DFT results

[r²SCAN + SOC] Li₂Nb₄O₁₁ (C2/m), hole-type charge carriers (remark: The holes are so heavy that they may hop rather than move in bands, which the calculation assumes): Seebeck coefficient at 600 K (doping 1e+18 per cm³) = 773 μV/K, Seebeck coefficient at 600 K (doping 1e+19 per cm³) = 574 μV/K, Seebeck coefficient at 600 K (doping 1e+20 per cm³) = 375 μV/K, Seebeck coefficient at 600 K (doping 1e+21 per cm³) = 172 μV/K
[r²SCAN + SOC] trigonal GST147, hole-type charge carriers (remark: The undoped crystal's own electrons and holes change the coefficient by 10 μV/K or more up to 10¹⁸ per cm³ at 300 K, up to 10¹⁹ at 600 K and up to 10²⁰ at 900 K, and the second set's often at heavier doping and lower temperature too. Those values hang on the gap, and on giving electrons and holes the same relaxation time. r2SCAN usually makes a gap too narrow. HSE06 gives these bands a gap of 0.10 eV): Seebeck coefficient at 600 K (doping 1e+19 per cm³) = 185 μV/K, Seebeck coefficient at 600 K (doping 1e+20 per cm³) = 165 μV/K
[HSE06 + SOC] Cd₂ZnS₃ (Imm2), conduction electrons: Seebeck coefficient at 600 K (doping 1e+18 per cm³) = -366 μV/K, Seebeck coefficient at 600 K (doping 1e+19 per cm³) = -180 μV/K, Seebeck coefficient at 600 K (doping 1e+20 per cm³) = -56 μV/K
[HSE06 + SOC] corundum-type Mg₄Nb₂O₉, hole-type charge carriers: Seebeck coefficient at 600 K (doping 1e+18 per cm³) = 789 μV/K, Seebeck coefficient at 600 K (doping 1e+19 per cm³) = 590 μV/K, Seebeck coefficient at 600 K (doping 1e+20 per cm³) = 393 μV/K, Seebeck coefficient at 600 K (doping 1e+21 per cm³) = 202 μV/K
[r²SCAN + SOC] W3Se2S4 (P3m1), holes (remark: The undoped crystal's own electrons and holes change the coefficient by 10 μV/K or more up to 10¹⁹ per cm³ at 900 K, and the second set's often at heavier doping and lower temperature too. Those values hang on the gap, and on giving electrons and holes the same relaxation time. r2SCAN usually makes a gap too narrow. HSE06 gives these bands a gap of 1.06 eV): Seebeck coefficient at 600 K (doping 1e+18 per cm³) = 509 μV/K, Seebeck coefficient at 600 K (doping 1e+19 per cm³) = 314 μV/K, Seebeck coefficient at 600 K (doping 1e+20 per cm³) = 133 μV/K, Seebeck coefficient at 600 K (doping 1e+21 per cm³) = 62 μV/K
[r²SCAN + SOC] HfSiTe (hafnium silicon telluride) (P4/nmm), conduction electrons (remark: The undoped crystal's own electrons and holes change the coefficient by 10 μV/K or more up to 10²¹ per cm³ at 300 K, up to 10²¹ at 600 K and up to 10²¹ at 900 K, and the second set's often at heavier doping and lower temperature too. Those values hang on the overlap, and on giving electrons and holes the same relaxation time. r2SCAN can close a real gap. HSE06 gives these bands no gap): Seebeck coefficient at 600 K (doping 1e+20 per cm³) = -4 μV/K, Seebeck coefficient at 600 K (doping 1e+21 per cm³) = 0 μV/K
[r²SCAN + SOC] TiSi2-type RuAl₂, conduction electrons (remark: The undoped crystal's own electrons and holes change the coefficient by 10 μV/K or more up to 10¹⁹ per cm³ at 300 K, up to 10²⁰ at 600 K and up to 10²⁰ at 900 K, and the second set's often at heavier doping and lower temperature too. Those values, of which some even have their sign reversed, hang on the gap, and on giving electrons and holes the same relaxation time. HSE06 gives these bands a gap of 0.58 eV): Seebeck coefficient at 600 K (doping 1e+18 per cm³) = 102 μV/K, Seebeck coefficient at 600 K (doping 1e+19 per cm³) = 16 μV/K, Seebeck coefficient at 600 K (doping 1e+20 per cm³) = -282 μV/K, Seebeck coefficient at 600 K (doping 1e+21 per cm³) = -155 μV/K
[r²SCAN + SOC] CaBe2As2 (P-3m1), holes (remark: The undoped crystal's own electrons and holes change the coefficient by 10 μV/K or more up to 10¹⁸ per cm³ at 900 K, and the second set's often at heavier doping and lower temperature too. Those values hang on the gap, and on giving electrons and holes the same relaxation time. r2SCAN usually makes a gap too narrow. HSE06 gives these bands a gap of 1.14 eV): Seebeck coefficient at 600 K (doping 1e+18 per cm³) = 460 μV/K, Seebeck coefficient at 600 K (doping 1e+19 per cm³) = 273 μV/K, Seebeck coefficient at 600 K (doping 1e+20 per cm³) = 132 μV/K
[r²SCAN + SOC] SrCaZnP₂ (Cmc2₁), conduction electrons (remark: The undoped crystal's own electrons and holes change the coefficient by 10 μV/K or more up to 10¹⁸ per cm³ at 600 K and up to 10¹⁹ at 900 K, and the second set's often at heavier doping and lower temperature too. Those values hang on the gap, and on giving electrons and holes the same relaxation time. r2SCAN usually makes a gap too narrow. HSE06 gives these bands a gap of 0.99 eV): Seebeck coefficient at 600 K (doping 1e+18 per cm³) = -523 μV/K, Seebeck coefficient at 600 K (doping 1e+19 per cm³) = -370 μV/K, Seebeck coefficient at 600 K (doping 1e+20 per cm³) = -174 μV/K, Seebeck coefficient at 600 K (doping 1e+21 per cm³) = -32 μV/K
[DFT-HSE06] SmCdGa (P6̄2m), conduction electrons: Seebeck coefficient at 600 K (doping 1e+18 per cm³) = -23 μV/K, Seebeck coefficient at 600 K (doping 1e+19 per cm³) = -23 μV/K, Seebeck coefficient at 600 K (doping 1e+20 per cm³) = -23 μV/K, Seebeck coefficient at 600 K (doping 1e+21 per cm³) = -26 μV/K
[r²SCAN + SOC] Ag₃PS₄ (silver orthothiophosphate) (Pmn2₁), conduction electrons: Seebeck coefficient at 600 K (doping 1e+18 per cm³) = -408 μV/K, Seebeck coefficient at 600 K (doping 1e+19 per cm³) = -218 μV/K, Seebeck coefficient at 600 K (doping 1e+20 per cm³) = -76 μV/K
[HSE06 + SOC] Na₂PtO₃ (Fddd), conduction electrons: Seebeck coefficient at 600 K (doping 1e+18 per cm³) = -714 μV/K, Seebeck coefficient at 600 K (doping 1e+19 per cm³) = -516 μV/K, Seebeck coefficient at 600 K (doping 1e+20 per cm³) = -320 μV/K, Seebeck coefficient at 600 K (doping 1e+21 per cm³) = -136 μV/K
[r²SCAN + SOC] LaNb3O9 (P21/m), electrons: Seebeck coefficient at 600 K (doping 1e+18 per cm³) = -705 μV/K, Seebeck coefficient at 600 K (doping 1e+19 per cm³) = -507 μV/K, Seebeck coefficient at 600 K (doping 1e+20 per cm³) = -312 μV/K, Seebeck coefficient at 600 K (doping 1e+21 per cm³) = -137 μV/K
[r²SCAN + SOC] InMo3Se3 (P63/m), holes (remark: The undoped crystal's own electrons and holes change the coefficient by 10 μV/K or more up to 10²⁰ per cm³ at 300 K, up to 10²⁰ at 600 K and up to 10²⁰ at 900 K, and the second set's often at heavier doping and lower temperature too. Those values, of which some even have their sign reversed, hang on the overlap, and on giving electrons and holes the same relaxation time. r2SCAN can close a real gap. HSE06 gives these bands no gap): Seebeck coefficient at 600 K (doping 1e+21 per cm³) = -18 μV/K
[HSE06 + SOC] monoclinic bismuth scandium oxide, conduction electrons: Seebeck coefficient at 600 K (doping 1e+18 per cm³) = -523 μV/K, Seebeck coefficient at 600 K (doping 1e+19 per cm³) = -327 μV/K, Seebeck coefficient at 600 K (doping 1e+20 per cm³) = -149 μV/K, Seebeck coefficient at 600 K (doping 1e+21 per cm³) = -55 μV/K
[r²SCAN + SOC] CaBi₂O₆ (P3̄1m), conduction electrons: Seebeck coefficient at 600 K (doping 1e+18 per cm³) = -463 μV/K, Seebeck coefficient at 600 K (doping 1e+19 per cm³) = -269 μV/K, Seebeck coefficient at 600 K (doping 1e+20 per cm³) = -105 μV/K
[r²SCAN + SOC] HfTiO₄ (hafnium titanate) (P1), hole-type charge carriers: Seebeck coefficient at 600 K (doping 1e+18 per cm³) = 804 μV/K, Seebeck coefficient at 600 K (doping 1e+19 per cm³) = 606 μV/K, Seebeck coefficient at 600 K (doping 1e+20 per cm³) = 409 μV/K, Seebeck coefficient at 600 K (doping 1e+21 per cm³) = 220 μV/K
[r²SCAN + SOC] BaGa₂B₂O₇ (Cmcm), conduction electrons: Seebeck coefficient at 600 K (doping 1e+18 per cm³) = -478 μV/K, Seebeck coefficient at 600 K (doping 1e+19 per cm³) = -284 μV/K, Seebeck coefficient at 600 K (doping 1e+20 per cm³) = -114 μV/K
[r²SCAN + SOC] Pt₅InP (P4/mmm), conduction electrons (remark: The undoped crystal's own electrons and holes change the coefficient by 10 μV/K or more up to 10²¹ per cm³ at 300 K, up to 10²¹ at 600 K and up to 10²¹ at 900 K, and the second set's often at heavier doping and lower temperature too. Those values hang on the overlap, and on giving electrons and holes the same relaxation time. r2SCAN can close a real gap. HSE06 gives these bands no gap): Seebeck coefficient at 600 K (doping 1e+18 per cm³) = -3 μV/K, Seebeck coefficient at 600 K (doping 1e+19 per cm³) = -3 μV/K, Seebeck coefficient at 600 K (doping 1e+20 per cm³) = -3 μV/K, Seebeck coefficient at 600 K (doping 1e+21 per cm³) = -11 μV/K
[HSE06 + SOC] Ag₃SeO₃F₃ (R3), hole-type charge carriers: Seebeck coefficient at 600 K (doping 1e+18 per cm³) = 799 μV/K, Seebeck coefficient at 600 K (doping 1e+19 per cm³) = 615 μV/K, Seebeck coefficient at 600 K (doping 1e+20 per cm³) = 417 μV/K, Seebeck coefficient at 600 K (doping 1e+21 per cm³) = 217 μV/K
[r²SCAN + SOC] Ag₃In(AsO₄)₂ (C2/m), conduction electrons (remark: The undoped crystal's own electrons and holes change the coefficient by 10 μV/K or more up to 10¹⁸ per cm³ at 900 K, and the second set's often at heavier doping and lower temperature too. Those values hang on the gap, and on giving electrons and holes the same relaxation time. r2SCAN usually makes a gap too narrow. HSE06 gives these bands a gap of 2.00 eV): Seebeck coefficient at 600 K (doping 1e+18 per cm³) = -433 μV/K, Seebeck coefficient at 600 K (doping 1e+19 per cm³) = -241 μV/K, Seebeck coefficient at 600 K (doping 1e+20 per cm³) = -85 μV/K
[r²SCAN + SOC] rucklidgeite (PbBi2Te4) (R-3m), holes (remark: The undoped crystal's own electrons and holes change the coefficient by 10 μV/K or more up to 10¹⁹ per cm³ at 300 K, up to 10²⁰ at 600 K and up to 10²⁰ at 900 K, and the second set's often at heavier doping and lower temperature too. Those values hang on the gap, and on giving electrons and holes the same relaxation time. r2SCAN usually makes a gap too narrow. HSE06 gives these bands a gap of 0.11 eV): Seebeck coefficient at 600 K (doping 1e+18 per cm³) = 60 μV/K, Seebeck coefficient at 600 K (doping 1e+19 per cm³) = 132 μV/K, Seebeck coefficient at 600 K (doping 1e+20 per cm³) = 190 μV/K
[r²SCAN + SOC] AlGeSe (R3̄m), hole-type charge carriers (remark: The undoped crystal's own electrons and holes change the coefficient by 10 μV/K or more up to 10¹⁸ per cm³ at 900 K, and the second set's often at heavier doping and lower temperature too. Those values hang on the gap, and on giving electrons and holes the same relaxation time. r2SCAN usually makes a gap too narrow. HSE06 gives these bands a gap of 1.27 eV): Seebeck coefficient at 600 K (doping 1e+18 per cm³) = 493 μV/K, Seebeck coefficient at 600 K (doping 1e+19 per cm³) = 298 μV/K, Seebeck coefficient at 600 K (doping 1e+20 per cm³) = 137 μV/K, Seebeck coefficient at 600 K (doping 1e+21 per cm³) = 37 μV/K
[HSE06 + SOC] BaSn2F6 (C2/c), electrons: Seebeck coefficient at 600 K (doping 1e+18 per cm³) = -714 μV/K, Seebeck coefficient at 600 K (doping 1e+19 per cm³) = -516 μV/K, Seebeck coefficient at 600 K (doping 1e+20 per cm³) = -318 μV/K, Seebeck coefficient at 600 K (doping 1e+21 per cm³) = -127 μV/K
[r²SCAN + SOC] BaTiO₃ (barium titanium oxide) (P2₁/m), hole-type charge carriers: Seebeck coefficient at 600 K (doping 1e+18 per cm³) = 757 μV/K, Seebeck coefficient at 600 K (doping 1e+19 per cm³) = 559 μV/K, Seebeck coefficient at 600 K (doping 1e+20 per cm³) = 362 μV/K, Seebeck coefficient at 600 K (doping 1e+21 per cm³) = 176 μV/K
[HSE06 + SOC] Ru2TiSi (Fm-3m), holes: Seebeck coefficient at 600 K (doping 1e+18 per cm³) = 495 μV/K, Seebeck coefficient at 600 K (doping 1e+19 per cm³) = 303 μV/K, Seebeck coefficient at 600 K (doping 1e+20 per cm³) = 134 μV/K
[HSE06 + SOC] La₃PtGa₅O₁₄ (P321), hole-type charge carriers (remark: The holes are so heavy that they may hop rather than move in bands, which the calculation assumes): Seebeck coefficient at 600 K (doping 1e+18 per cm³) = 753 μV/K, Seebeck coefficient at 600 K (doping 1e+19 per cm³) = 554 μV/K, Seebeck coefficient at 600 K (doping 1e+20 per cm³) = 355 μV/K, Seebeck coefficient at 600 K (doping 1e+21 per cm³) = 146 μV/K
[HSE06 + SOC] BaSiO₃ (barium metasilicate) (R3̄m), hole-type charge carriers: Seebeck coefficient at 600 K (doping 1e+18 per cm³) = 680 μV/K, Seebeck coefficient at 600 K (doping 1e+19 per cm³) = 482 μV/K, Seebeck coefficient at 600 K (doping 1e+20 per cm³) = 287 μV/K, Seebeck coefficient at 600 K (doping 1e+21 per cm³) = 119 μV/K
[HSE06 + SOC] NaI·2H2O (P-1), electrons: Seebeck coefficient at 600 K (doping 1e+18 per cm³) = -462 μV/K, Seebeck coefficient at 600 K (doping 1e+19 per cm³) = -267 μV/K, Seebeck coefficient at 600 K (doping 1e+20 per cm³) = -102 μV/K
[r²SCAN + SOC] Al₂SnO(BO₃)₂ (R32), conduction electrons: Seebeck coefficient at 600 K (doping 1e+18 per cm³) = -762 μV/K, Seebeck coefficient at 600 K (doping 1e+19 per cm³) = -563 μV/K, Seebeck coefficient at 600 K (doping 1e+20 per cm³) = -365 μV/K, Seebeck coefficient at 600 K (doping 1e+21 per cm³) = -171 μV/K
[HSE06 + SOC] Ba3SrCa2W2O12 (P1), holes: Seebeck coefficient at 600 K (doping 1e+18 per cm³) = 816 μV/K, Seebeck coefficient at 600 K (doping 1e+19 per cm³) = 617 μV/K, Seebeck coefficient at 600 K (doping 1e+20 per cm³) = 419 μV/K, Seebeck coefficient at 600 K (doping 1e+21 per cm³) = 221 μV/K
[HSE06 + SOC] CsCu2Br3 (Cmcm), electrons: Seebeck coefficient at 600 K (doping 1e+18 per cm³) = -443 μV/K, Seebeck coefficient at 600 K (doping 1e+19 per cm³) = -250 μV/K, Seebeck coefficient at 600 K (doping 1e+20 per cm³) = -92 μV/K